C1 Cr1 Na3 O7 Si1 in P2<sub>1</sub>/m was studied in r²SCAN+U, where its electric field gradient V<sub>zz</sub> at Cr equals -2.66 ×10²¹ V/m², its EFG asymmetry parameter η at the Cr site equals 0.85, its Cr NQCC (absolute value) equals 9.66 MHz, its highest nuclear quadrupole resonance frequency of chromium equals 5.38 MHz, its electric field gradient V<sub>zz</sub> at Si equals 0.35 ×10²¹ V/m² and its EFG asymmetry parameter η at the Si site equals 0.86.
Electrons in sodium chloride was studied in r²SCAN+SOC, where its S (300 K, doping 1e+18 cm⁻³) equals -378 μV/K, its S (300 K, doping 1e+19 cm⁻³) equals -190 μV/K and its S (300 K, doping 1e+20 cm⁻³) equals -57 μV/K.
C<sub>38</sub>H<sub>28</sub>N<sub>2</sub>O<sub>8</sub> in P-1 was studied in r²SCAN+rVV10, where its average electron effective mass equals 5.80 mₑ.
Within HSE06+SOC, electrons in Al1 In1 Se3 Te1 Zn1 in P1 is found to have a S (600 K, doping 1e+18 cm⁻³) of -373 μV/K, a S (600 K, doping 1e+19 cm⁻³) of -188 μV/K and a S (600 K, doping 1e+20 cm⁻³) of -86 μV/K.
Ca1 Mn1 O4 Sn1 in Imma (temperature: 300 K) was studied in r²SCAN+U, where its frequency ω at which the normalized cumulative κ<sub>L</sub> reaches 50% equals 59 cm^-1 and its frequency ω at which the normalized cumulative κ<sub>L</sub> reaches 90% equals 194 cm^-1.
Within r²SCAN+rVV10, Ni2 Rb1 Te3 in P-3m1 is found to have an energy above hull (E<sub>hull</sub>) of 49 meV per atom, a cohesive energy of 3.46 eV/atom, a theoretical density of 5.66 g/cm³ and a DFT+SOC formation energy of -0.427 eV/atom.
Ni2 P1 Pt1 in Cmcm was studied in r²SCAN, where its Bader partial charge averaged over Ni sites equals 0.24 e, its Bader partial charge averaged over Pt sites equals -0.33 e and its Bader partial charge averaged over P sites equals -0.15 e.
In1 Pt1 Rh1 Zr1 in I-4m2 was studied in r²SCAN, where its DOS(E<sub>F</sub>) (with SOC) equals 0.17 per eV per atom.
Within HSE, the sulfur–aluminum complex (SO–AlHf) in monoclinic hafnium oxide (remark: Al_Hf–S_O(+7) has rearranged away from the named sites; the host may rearrange around Al_Hf–S_O(+7); Al_Hf–S_O(+7) may not be converged; the host may rearrange around Al_Hf(+1); S_O(+8) may not be converged; a level of Al_Hf–S_O may be missing) is found to have a binding energy (Fermi level at the host's own trapped hole's level, energy released on pairing) of 3.03 eV.
Te1 Tl1 Y2 in Cmcm was studied in r²SCAN+rVV10, where its enthalpy of formation equals -1.08 eV/atom.
C<sub>16</sub>H<sub>22</sub>ORu in P-1 was studied in r²SCAN+rVV10, where its mean atomic volume equals 8.0 Å³ per atom.
scheelite-type europium(II) molybdate was studied in r²SCAN, where its incompressibility equals 80 GPa.
Within r²SCAN shifted to the HSE06 gap, lead hexathiohypodiphosphate in P2<sub>1</sub>/c is found to have an index of refraction for b-polarized light (589 nm) of 2.83, a refractive index for 589 nm light polarised at an angle of 22° to the a-axis of 2.85 and a 589 nm refractive index for polarization 12° off the c-axis of 2.90.
the cubic NaF (100)/cubic GaN (100) heterointerface was studied in r²SCAN+rVV10 with HSE06 band edges, where its valence-band edge of NaF above that of GaN equals -5.37 eV and its conduction-band edge of NaF above that of GaN equals 0.462 eV.
The (120) surface of LaYO3 in Imma (ending in O over LaYO, from the bulk band edges) was studied in r²SCAN, where its E<sub>vac</sub> − E<sub>VBM</sub> equals 4.86 eV.
Cr8 Mn3 Ni1 S16 in R3m was studied in r²SCAN, where its electron DOS effective mass equals 6.5 mₑ, its conduction band effective density of states N<sub>c</sub> at room temperature equals 4.1e+20 cm⁻³, its E(next same-spin CB) − E(lowest CB) equals 0.04 eV, its energy separation to the opposite-spin conduction band minimum equals 0.78 eV, its valence-band hole effective mass equals 3.3 mₑ and its density of states effective mass of holes equals 3.8 mₑ.